DFT results

formula, space group, method, result
MgCu2Si, P63/mmc, MACE-MPA-0 (machine-learned potential), cell volume (Z = 2) 114.9 Å³
ordered CdGeS0.5Se0.5Te, Pmm2, DFT (r2SCAN), conventional cell volume (8 atoms) 209.0 Å³
ordered Zn0.25Cd0.5Hg0.25S, P-42m, PBEsol+U, unit cell volume 185.3 Å³; number of atoms in the cell 8
Cu4CdZnSn2S8, P-42m, r2SCAN+rVV10, conventional cell volume 323.8 Å³; number of formula units Z 1
scheelite-type KRuO4, -, DFT (r2SCAN), conventional cell volume (24 atoms) 402.7 Å³
K2MoO4, Fd-3m, PET-OMAD-S (machine-learned potential), unit cell volume 967.0 Å³; number of formula units Z 8
HfNiSi, P4/nmm, N12, unit cell volume (Z = 2) 86.94 Å³
LiBiTi2O6, P4/mmm, DFT-PBE, conventional cell volume 117.4 Å³; number of formula units Z 1
AlInGa2O6, P-3m1, DFT-PBEsol, cell volume V 106.9 Å³; number of formula units Z 1
BiPd2RhTe2, Pnma, DFT-PBEsol, unit cell volume (24 atoms) 501.6 Å³
Ti5Ni3, Im-3m, DFT-PBEsol, conventional cell volume 219.0 Å³; number of atoms in the cell 16
AuInO2, R-3m, DFT (r2SCAN), unit cell volume (hexagonal axes) 177.9 Å³; number of atoms in the cell 12